DFT results

At the DFT (PBEsol) level, CrMoB (P4/nbm) (2 + 2 superlattice) shows a bulk modulus of 305 GPa.
According to r²SCAN+rVV10, AgGe2SbTe4 (Fmm2) has a field gradient Vzz (Ag) of -2.28 ×10²¹ V/m², a field gradient's asymmetry (Ag) of 0.41, a field gradient Vzz (Ge) of 2.56 ×10²¹ V/m², a field gradient's asymmetry (Ge) of 0.73, a quadrupole coupling size (Ge) of 12.1 MHz and a highest NQR line (Ge) of 1.93 MHz.
At the HSE06 hybrid DFT level, the (101) surface of AuLaO (#129) (film 3.5 angstroms in thickness) shows a calculated smallest direct gap of 2.281 eV.
At the r2SCAN meta-GGA level, Ti2Pd on β-Ga2O3(010) shows an interface energy of -1.27 J/m².
At the BEEF-vdW level, Pt(Pd) (site 3 of 5) in Pd12Sn3W (#123) (4.17% Pt doping) shows a density of states within about 0.4 eV of the Fermi level of 0.520 states/eV per atom.
At the WC level, Ta2V2CN (P-3m1) shows a volume of 12.1 Å³/atom.
At the HSE06 hybrid DFT level, FrN2V (#227) shows a calculated least direct gap of 1.25 eV, a calculated band gap with spin-orbit coupling of 1.23 eV and a calculated least direct gap with spin-orbit coupling of 1.25 eV.
At the r²SCAN+rVV10 level, V(Cl)^0 in Br2Cl2OTaTl (#5) (Cl-rich chemical potentials) shows a formation energy of 3.27 eV.
At the r²SCAN+rVV10 level, KF·2H2O (Pmc21) shows a mean Bader charge (K) of 0.89 e, a mean Bader charge (O) of -1.28 e, a mean Bader charge (H) of 0.62 e and a mean Bader charge (F) of -0.83 e.
According to HSE06 + spin-orbit coupling, electron carriers in As3Ge2PZn2 (#5) has a highest power factor over relaxation time (300 K) of 16 ×10¹⁰ W/(m K² s), a highest power factor over relaxation time (600 K) of 55 ×10¹⁰ W/(m K² s) and a highest power factor over relaxation time (900 K) of 100 ×10¹⁰ W/(m K² s).
At the r²SCAN with HSE06 band edges level, C on P's site in Ga2SbP (I-42d) shows a transition level above valence band (0/-1) of 0.03 eV and a transition level below conduction band (0/-1) of 1.57 eV.
According to r2SCAN meta-GGA, BaMg3Pb2 (#12) has a nearest neighbours (Mg–Pb) of 2.90 Å and a nearest neighbours (Ba–Pb) of 3.66 Å.
According to r2SCAN meta-GGA, CCo2SiSnY2 (#8) has a magnetic moment of 0.00 μB/atom.
According to HSE06 hybrid DFT, Ra2Ag5CmS6 (#12) has a calculated band gap of 2.25 eV.
According to DFT (PBEsol), HfP2Sc (#166) has a formation energy of -1.47 eV/atom.
At the r2SCAN meta-GGA level, Ge3Ni5Sr (#63) shows a states at the Fermi level per eV per atom of its element (Sr 4d) of 0.30, a states at the Fermi level per eV per atom of its element (Ni 3d) of 0.52, a states at the Fermi level per eV per atom of its element (Ge 4s) of 0.035 and a states at the Fermi level per eV per atom of its element (Ge 4p) of 0.34.
According to r2SCAN meta-GGA, F5K4Tl (#71) has a hole mass (along b) of 0.46 m_e and a hole mass (along a) of 1.8 m_e.
According to r2SCAN meta-GGA, Sr2EuCu2GaO7 (Ima2) (remark: without LO-TO splitting) has a highest zone-center phonon of 679 cm-1.
According to r2SCAN meta-GGA, CdGaSSb (#160) (-1.5% isotropic strain within the (11-20) plane) has a volume of 26.7 Å³/atom.
According to r2SCAN meta-GGA, Ba2C4N4O4 (#2) (300 K) has a lattice thermal conductivity within one 100 nm grain (b) of 1.0 W/(m K).
At the DFT (PBEsol) level, OZn2Zr3 (#213) shows a Poisson's ratio (Hill average) of 0.272, a longitudinal speed of sound in a polycrystal of 5.710 km/s, a transverse speed of sound in a polycrystal of 3.193 km/s and an elastic Debye temperature of 422.8 K.
According to HSEsol, HfMoTaW (#47) has a lowest optical phonon at the zone centre (negative if imaginary) of 117.0 cm⁻¹.
According to r2SCAN meta-GGA, H6K2Pt (#225) has a strongest infrared line of 1744 cm-1, a strongest infrared line's intensity of 5510 km/mol, a total infrared intensity of 5872 km/mol and a highest polar longitudinal frequency of 1817 cm-1.
According to r2SCAN meta-GGA, ZnGaAlTe4 (I-4) has a refractive indices for light polarised (across c) of 2.871 and a refractive indices for light polarised (along c) of 2.887.